Simulation summary

crystal, symmetry, system, theory, remark, result, lab value
alpha-quartz GeO2, P3121, Si on Ge's site next to a vacancy of Ge, hybrid DFT (HSE06), Si_Ge–v_Ge(0) has rearranged away from the named sites; the host may rearrange around Si_Ge–v_Ge(0); Si_Ge–v_Ge can rearrange into a lower defect, metastable transition level above valence band (0/-1) 3.92 eV; metastable transition level below conduction band (0/-1) 1.55 eV, -
tetragonal CuZn₂GaS₄(1 1 0) surface, I4̄2m, "terminated by Zn₂S₂ over CuGaS₂, from the bulk band edges", hybrid DFT (HSE06), -, surface ionization energy 6.3 eV, -
tetragonal Co₂Cu₂Al₃, I4mm, -, DFT (r2SCAN), -, density of states within about 0.2 eV of the Fermi level 0.421 states/eV per atom; spin polarisation near the Fermi level -16.56 %; largest spin moment on one atom 0.857 μB, -
orthorhombic NaLa₂CuS₄, Cmcm, -, r2SCAN+rVV10 shifted to the HSE06 gap, -, refractive index at 589 nm (along a) 2.54; refractive index at 589 nm (along b) 2.48; refractive index at 589 nm (along c) 2.63, -
"triclinic antimony(III,V) oxide(1 1 0) surface", P1̄, -, DFT (r2SCAN), -, surface energy 0.5 J/m2, -
orthorhombic Ge₂Te, Pmmn, -, r2SCAN+rVV10, -, magnetic moment 0.0 μB/atom, -
cubic trinickel tetrasulfide, Fd3̄m, -, OFR2, -, formation energy -0.5 eV/atom, formation enthalpy = -301.2 kJ/mol (298 K)
Rb2W2O7, Pbam, -, DFT (r2SCAN), -, cohesive energy with spin-orbit coupling 5.70 eV/atom, -